According to r2SCAN, the magnesium-tantalum pair (Mg_Zr–Ta_Zr) in monoclinic zirconia (P2₁/c) has a lowest energy found at a separation of 4.56 Å relative to the nearest-neighbor pair (charge state -1) of 0.21 eV.
According to r2SCAN, the arsenic-titanium pair (As_Si–Ti_Si) in 4H-silicon carbide has a lowest energy found at a separation of 4.36 Å relative to the nearest-neighbor pair (charge state +1) of -0.03 eV.
At the r2SCAN level, the aluminum-indium pair (Al_Ga–In_Ga) in wurtzite gallium nitride (P6₃mc) shows a lowest energy found at a separation of 4.5 Å relative to the nearest-neighbor pair (charge state 0) of 0.03 eV.
According to r2SCAN, the fluorine-vacancy pair (F_O–V_Ti) in rutile titanium dioxide (remark: sensitive to the host's soft mode; F_O–v_Ti can rearrange into a lower defect) has a lowest energy found at a separation of 3.49 Å relative to the nearest-neighbor pair (charge state -3) of 0.57 eV, a lowest energy found at a separation of 3.56 Å relative to the nearest-neighbor pair (charge state -3) of 0.49 eV, a lowest energy found at a separation of 4.08 Å relative to the nearest-neighbor pair (charge state -3) of 0.47 eV, a lowest energy found at a separation of 4.52 Å relative to the nearest-neighbor pair (charge state -3) of 0.47 eV and a lowest energy found at a separation of 4.57 Å relative to the nearest-neighbor pair (charge state -3) of 0.48 eV.
According to r2SCAN, the nitrogen-selenium pair (N_S–Se_S) in molybdenite (molybdenum disulfide) (P6₃/mmc) (remark: N_S–Se_S(-1) has its parts in two layers) has a lowest energy found at a separation of 4.44 Å relative to the nearest-neighbor pair (charge state -1) of 0.04 eV and a lowest energy found at a separation of 4.77 Å relative to the nearest-neighbor pair (charge state -1) of 0.01 eV.